Simulation summary

At the HSE06 + SOC level, Si0.75Ge0.25/Si0.1875Ge0.8125 on Si0.25Ge0.75(001) shows a band offset CBM(Si₀.₁₈₇₅Ge₀.₈₁₂₅) − CBM(Si₀.₇₅Ge₀.₂₅) of 0.566 eV, a band offset VBM(Si₀.₇₅Ge₀.₂₅) − VBM(Si₀.₁₈₇₅Ge₀.₈₁₂₅) of -0.338 eV, a calculated band gap Eg of Si₀.₇₅Ge₀.₂₅ of 0.704 eV and a calculated band gap Eg of Si₀.₁₈₇₅Ge₀.₈₁₂₅ of 0.932 eV.

According to r²SCAN+rVV10 shifted to the HSE06 gap, C₁₈H₁₈N₂ [P-1] has an index of refraction at 589 nm for light polarized 44° from the c-axis of 1.63, a refractive index at 589 nm in a direction 30° from the a axis of 1.85 and a refractive index at 589 nm for light polarized at 49° to b of 2.17.

According to r2SCAN meta-GGA, a (110) slab of MgAlO(PO₄) [P2₁/c] (O termination above O, O and P, from the bulk band edges) has a surface ionisation energy of 10.21 eV.

At the MVS level, indium antimonide (InSb) [Cmc2₁] shows a calculated bandgap energy of 1.38 eV. As measured, InSb (zincblende, F-43m) has a band gap of 0.17 eV (300 K).

According to HSE06 + SOC, black phosphorus [Cmce] has an electron effective mass m* of 0.22 mₑ. In experiments on it, the electron mass is 0.12 m_e (black phosphorus, single crystal, cyclotron mass, field perpendicular to bc plane, 10.4 meV, cyclotron resonance).

According to r2SCAN meta-GGA, D019 Ti₃Ga has a formation enthalpy of -0.35 eV atom⁻¹.

According to r2SCAN meta-GGA, Al₅N₂As₂Sb [R3m] has a theoretical density of 3.916 g/cm^3, a ⟨dNN⟩ of 2.171 Å, a unit cell dimension a of 3.696 Å and a mean first-shell distance ⟨R⟩ for the Al site of 2.290 Å.

According to DFT (PBEsol), Mo₂Co [I4/mcm] has a theoretical density of 10.20 g/cm^3 and a density of states at the Fermi level of 1.08 per eV per atom.

According to r²SCAN + SOC, Sc(NH3)3Cl3 [P-1] has a valence-band spin splitting Δv of 0.00 meV, a spin-splitting parameter α of the valence band of 0.00 eV Å, an energy separation of the spin-split conduction bands of 0.00 meV and a spin-splitting coefficient α for conduction electrons of 0.00 eV Å.

At the r²SCAN + SOC level, conduction-band electrons in hafnium disulfide (HfS₂) [R-3m] (remark: The undoped crystal's own electrons and holes change the coefficient by 10 μV/K or more up to 10¹⁸ per cm³ at 900 K, and the second set's often at heavier doping and lower temperature too. Those values hang on the gap, and on giving electrons and holes the same relaxation time. r2SCAN usually makes a gap too narrow. HSE06 gives these bands a gap of 1.75 eV) shows a S (900 K, doping 1e+18 cm⁻³) of -682 μV/K, a S (900 K, doping 1e+19 cm⁻³) of -496 μV/K, a S (900 K, doping 1e+20 cm⁻³) of -301 μV/K and a S (900 K, doping 1e+21 cm⁻³) of -129 μV/K.

According to r²SCAN+rVV10, Ca₅O₄(OH)₂ [P-3m1] has a me* (∥ ab) of 0.65 mₑ and a c-axis electron effective mass of 2.8 mₑ.

At the DFT (PBEsol) level, Sr₂OIBr [Ima2] shows a lowest q = 0 optical phonon frequency ν_opt (minus sign if imaginary) of 45.49 cm-1, a ⟨ε∞⟩ of 3.796 and an isotropically averaged refractive index n(λ → ∞) of 1.948.

According to r²SCAN with HSE06 band edges, a missing Te atom (v_Te) in SrSnTeO₆ [P312] has a number of unpaired electrons per defect of charge +3 of 1, a number of unpaired electrons per defect of charge +2 of 0.00, a number of unpaired electrons per defect of charge +1 of 1, a number of unpaired electrons per defect of charge 0 of 0.00, a number of unpaired electrons per defect of charge -1 of 1 and a number of unpaired electrons per defect of charge -2 of 0.00.

According to rMS-RPBEl, GaAl₄PAs₄ [Imm2] has a direction-averaged hole mass mh (harmonic mean) of 0.256 mₑ.

At the r²SCAN+U level, MgMnGe₂O₆ [C2/c] shows a shear modulus μ of 61.4 GPa, a Young's modulus of elasticity of 158 GPa, a Poisson's ratio ν of 0.28, a theoretical density of 4.68 g/cm^3, a bulk modulus B of 118 GPa and a universal anisotropy of 0.41.

At the r2SCAN meta-GGA level, Ba₂ZnAlF₉ [Pnma] shows an electron density-of-states effective mass of 0.56 mₑ, an effective density of states at the conduction band edge at 300 K of 1.1e+19 cm⁻³, a ΔE to next CB of 0.22 eV, a mh of 9.7 mₑ, a mh* (DOS) of 16 mₑ and a valence band effective density of states Nv at 300 K of 1.6e+21 cm⁻³.

According to r2SCAN meta-GGA, MgPd₃Au₂ [Cmmm] has a formation enthalpy of -0.41 eV atom⁻¹.

At the MACE-MPA-0 (machine-learned potential) level, NbZr2SiC4 [P3m1] (remark: without LO-TO splitting) shows a top zone-centre optical mode of 579 cm-1.

According to r2SCAN meta-GGA, MgTi₂Ir₂ [P4/mbm] has an ε2^inter(0.5 eV) of 41, an ε2^inter(0.75 eV) of 22, an ε2^inter(1 eV) of 19, an ε2^inter(1.25 eV) of 17, an ε2^inter(1.5 eV) of 18 and an ε2^inter(2 eV) of 23.

According to r²SCAN+rVV10, C₁₄H₁₄O₄ [P2₁] has a splitting of the top two valence bands of 0.02 eV.

At the r²SCAN+rVV10 level, CaLaAgTe3 [P21/m] shows a b-axis hole effective mass of 0.39 mₑ, a hole effective mass at 5° from the a* axis of 0.76 mₑ and a hole eff. mass (5° from c) of 1.2 mₑ.

According to HSE06 hybrid DFT, AgPbICl₂ [P2₁/m] has a calculated direct gap Eg^dir of 2.89 eV, a calculated band gap with SOC of 2.38 eV and a calculated direct gap Eg,dir with spin-orbit coupling included of 2.45 eV.

At the HSE06 hybrid DFT level, CaB2O4 [Pbcn] (temperature: 300) shows a lattice thermal conductivity along the most conductive direction at 300 K from the Boltzmann transport equation with HSE06 of 7.87 W/m·K, a κL,avg (300 K, isotopically pure, BTE, HSE06) of 4.25 W/m·K, a relative weight of the four-phonon channel in the scattering of phonons that carry heat, from HSE06-based Boltzmann transport at 300 K of 19.1 %, a Λ at κ_cum/κL = 0.5 (HSE06 phonon BTE, 300 K) of 4.6 nm, a HSE06 lattice thermal conductivity in the a direction at 300 K from the phonon BTE of 2.16 W/m·K and a κph,b (300 K, HSE06 BTE) of 7.87 W/m·K.

According to r²SCAN+rVV10 with HSE06 band edges, tetragonal BaHI(001) deposited on TiO₂(100) [P4₂/mnm] has a band offset VBM(BaHI) − VBM(TiO₂) of 2.17 eV and a band offset CBM(BaHI) − CBM(TiO₂) of 2.28 eV.

According to r²SCAN+rVV10, CuBe₂GaTe₄ [I-42m] has an abs(CQ) for Be of 0.079 MHz, a Be NQR frequency ν_NQR (highest line) of 0.039 MHz, an electric field gradient Vzz at Ga of -1.31 ×10²¹ V/m², a Ga-site field-gradient asymmetry parameter of 0.00, an abs(CQ) for Ga of 5.40 MHz and a Ga NQR frequency ν_NQR (highest line) of 2.70 MHz.

At the r²SCAN+rVV10 level, a-Al₃₁.₄B₃.₉Si₃.₉O₆₀.₈ (remark: a learned potential made the glass) shows a density (d) of 2.927 g/cm^3, a Young's modulus of elasticity of 134.684 GPa, a cation coordination number (mean) of 4.383, an average bond length d_avg of 1.764 Å and an E_form of -3.105 eV atom⁻¹.

At the r2SCAN meta-GGA level, Zr₃Al [Pm-3m] shows an ε2^inter(3 eV) of 15 and an ε2^inter(5 eV) of 5.7.

At the r2SCAN meta-GGA level, Cd₃Be₃S₅Te [P3m1] (remark: without LO-TO splitting) shows a top zone-centre optical mode of 641 cm-1.

At the DFT (PBEsol) level, a (100)-oriented Hf₃TiN₄ surface [I4/mmm] shows a specific surface energy of 1.62 J/m2.

According to r2SCAN meta-GGA, the (001) surface of Ni7PdSi8 [P-1] (ending in Ni3PdSi4 over Ni4Si4) has a perpendicular relaxation of the outermost nickel atoms away from the slab's central plane of -0.25 Å and a perpendicular relaxation of the outermost palladium atoms away from the slab's central plane of 0.02 Å.

According to r2SCAN meta-GGA, a (100)-oriented Zr₄CoAg surface [P4/mcc] (spin polarisation off) has a specific surface energy of 1.29 J/m2.

According to r²SCAN+rVV10 with HSE06 band edges, R-3m PtCoO2(0001) on R3m InGaZnO4(11-20) (remark: this method failed a lab check: a barrier's change between two metals on one substrate) has an n-type Schottky barrier height of 0.42 eV and a p-type Schottky barrier height of 2.56 eV.